When monoclinic FeAsO4 (P21/c) (at 600 K) is calculated with r2SCAN+U, the 100 × F_cubic/F_harmonic at classical thermal displacements is 22, the 4ph percentage of the scattering rate of heat-carrying modes is 26 and the tunnelling contribution as a percentage of thermal conductivity is 30.

We ran r2SCAN+rVV10 on Rb₃NaPu₂Se₆ (C2/m) and found that its closest Pu–Se contact distance is 2.84 Å, its closest Na–Se contact distance is 3.03 Å and its closest Rb–Se contact distance is 3.33 Å.

When ScAlBr6 (Fm-3m) is calculated with r2SCAN meta-GGA (remark: doubtful), the hole effective mass (harmonic mean over directions) is 1.044 m_0.

When La₅AuIn₂ (Pbam) is calculated with r2SCAN meta-GGA, the Im ε_inter at ħω = 0.5 eV is 63, the Im ε_inter at ħω = 0.75 eV is 54, the Im ε_inter at ħω = 1 eV is 41, the Im ε_inter at ħω = 1.25 eV is 34, the Im ε_inter at ħω = 1.5 eV is 29 and the Im ε_inter at ħω = 2 eV is 18.